1. Ca2Sn3O8 (C2/m): r2SCAN, averaged at 300 K, over all directions ⟨m_h*⟩ 6.52 m_0